With PET-MAD-S 1.6 (machine-learned potential), we obtain for the barium selenide BaSe<sub>3</sub> (space group P-42<sub>1</sub>m) a cell volume V of 230.5 Å³, a number of atoms in the cell of 8 and a volume per atom of 28.81 Å³.
With r²SCAN, we obtain for Ba<sub>3</sub>Ag<sub>3</sub>Au<sub>2</sub> intermetallic (space group P-62m) a cell volume of 256.2 Å³ and a number of atoms in the cell of 8.
With r2SCAN+rVV10, we obtain for the indium sulfide InS (space group Cm) a unit cell volume (64 atoms) of 1680 Å³.
With r2SCAN+rVV10, we obtain for the cesium calcium scandium bromide CsCaScBr<sub>6</sub> (space group P312) a cell volume of 352.1 Å³ and a number of formula units Z of 1.
With SCAN+rVV10, we obtain for Cs2KRbCa4Sb4 (space group I4mm) a cell volume of 994.1 Å³ and a number of formula units Z of 2.
With r²SCAN, we obtain for Co<sub>3</sub>Ga<sub>2</sub>Al<sub>2</sub> intermetallic (space group R-3m) a volume of the conventional unit cell (hexagonal axes) of 266.2 Å³ and a number of formula units Z of 3.
Calculations on Li5Mn4O10 (space group P1) with r2SCAN+U yield a unit cell volume of 167.8 Å³ and a number of atoms in the cell of 19.
With GGA-PBEsol, we obtain for Cd<sub>2</sub>Ge<sub>2</sub>S<sub>3</sub>Te (space group Pmmm) a unit cell volume of 170.5 Å³ and a number of formula units Z of 1.
Calculations on Ta<sub>3</sub>CN<sub>2</sub> (space group Amm2) with SevenNet-l3i5 (machine-learned potential) yield a cell volume V of 140.5 Å³, a number of atoms in the cell of 12 and a volume per atom of 11.71 Å³.
Calculations on YGeTe<sub>3</sub> (space group R-3) with r2SCAN+rVV10 yield a conventional cell volume (hexagonal axes) of 1008 Å³ and a number of atoms in the cell of 30.
With r²SCAN, we obtain for ThPtSi (space group I41md) a conventional cell volume (12 atoms) of 256.2 Å³.
Calculations on the aluminum gallium oxide Al<sub>5</sub>Ga<sub>3</sub>O<sub>12</sub> (space group P1) with HSE06 (remark: doubtful: the cell isn't fully relaxed) yield a cell volume of 172.8 Å³ and a number of formula units Z of 1.
Calculations on the barium osmium antimonide BaOs<sub>4</sub>Sb<sub>12</sub> (space group Im-3) with r²SCAN yield a conventional cell volume of 831.0 Å³ and a number of formula units Z of 2.
Calculations on La5Pt2As (space group I4/mcm) with r²SCAN yield a cell volume (Z = 4) of 901.4 Å³.
With LDA, we obtain for SrPbGeSe<sub>4</sub> (space group Ama2) a unit cell volume of 744.5 Å³ and a number of atoms in the cell of 28.
With GGA-PBEsol, we obtain for NbMoCu intermetallic (space group P4/nmm) a conventional cell volume of 89.33 Å³, a number of atoms in the cell of 6 and a volume per atom of 14.89 Å³.